crystal & symmetry & method & result \\
\hline
K$_{3}$NCl$_{6}$ & C2/m, No. 12 & r²SCAN & unit cell volume 1187 Å³; number of atoms in the cell 40 \\
Ti$_{4}$ON & P$\bar{3}$m1, No. 164 & r²SCAN & unit cell volume (6 atoms) 73.26 Å³; volume per atom 12.21 Å³ \\
Ti$_{5}$C$_{4}$N & Immm, No. 71 & r²SCAN & unit cell volume 200.6 Å³; number of formula units Z 2 \\
C16H8Ag2F6N2O4 & C2/c & r2SCAN+rVV10 & unit cell volume (Z = 4) 1631 Å³ \\
Ir3Sn & I4/mmm & r²SCAN & unit cell volume 247.0 Å³; number of formula units Z 4 \\
MgHfNiZn & F-43m & PET-OMat-S (machine-learned potential) & unit cell volume 256.2 Å³; number of formula units Z 4; volume per atom 16.01 Å³ \\
C15 LuIr$_{2}$ & - & PET-OMat (a learned potential that was trained on PBE), at its own relaxed structure and not DFT's & unit cell volume 423.4 Å³; number of formula units Z 8 \\
CsHgBrCl$_{2}$ & P2$_{1}$/m, No. 11 & r²SCAN & unit cell volume (10 atoms) 375.2 Å³ \\
PbTaNO$_{2}$ & P4/mmm, No. 123 & PBEsol & unit cell volume (Z = 1) 66.20 Å³ \\
Au$_{2}$Pd$_{2}$SnSb & Pmm2, No. 25 & PBE & unit cell volume 269.3 Å³; number of atoms in the cell 12 \\
NiCuZn$_{2}$ & Pmmm, No. 47 & vdW-DF-cx & unit cell volume 47.90 Å³; number of formula units Z 1; volume per atom 11.98 Å³ \\
fluorite CdF$_{2}$ & Fm$\bar{3}$m, No. 225 & LDA & unit cell volume (12 atoms) 150.3 Å³ \\
GaSiSbSe & R3m, No. 160 & r2SCAN+rVV10 & unit cell volume (hexagonal axes) 319.0 Å³; number of formula units Z 3 \\
PbSn4Se5 & C2/m & SevenNet-l3i5 (machine-learned potential) & unit cell volume 565.2 Å³; number of atoms in the cell 20 \\
HfTi$_{3}$Rh$_{4}$As$_{4}$ & P$\bar{4}$3m, No. 215 & PBEsol & unit cell volume 202.6 Å³; number of formula units Z 1 \\
cubic perovskite SrFeO$_{3}$ & Pm$\bar{3}$m, No. 221 & r2SCAN+U & unit cell volume 57.05 Å³; number of atoms in the cell 5 \\
V$_{2}$MoGe$_{2}$ & P4/mbm, No. 127 & PBEsol & unit cell volume 141.1 Å³; number of atoms in the cell 10; volume per atom 14.11 Å³ \\
TbIn2Ga & Fm-3m & MACE-MPA-0 (machine-learned potential) & unit cell volume 408.7 Å³; number of formula units Z 4 \\
In$_{5}$PAs$_{4}$ & R3m, No. 160 & PET-OMAD-S+D3(BJ) (machine-learned potential) & unit cell volume (hexagonal axes) 804.6 Å³; number of atoms in the cell 30 \\
Co3Mn2Pd2Ni & P-4m2 & MACE-MPA-0 (machine-learned potential) & unit cell volume 102.5 Å³; number of atoms in the cell 8 \\
Zn$_{2}$GaAl & C2/m, No. 12 & PBEsol & unit cell volume 123.3 Å³; number of atoms in the cell 8 \\
Sr2CdO3 & P-3m1 & HSE06 & unit cell volume 93.26 Å³; number of formula units Z 1 \\
SrCaNI & R$\bar{3}$m, No. 166 & HSE06 & unit cell volume (hexagonal axes) 596.3 Å³; number of formula units Z 6 \\
InGaS$_{2}$ & P$\bar{6}$m2, No. 187 & optB88-vdW & unit cell volume 197.9 Å³; number of atoms in the cell 8 \\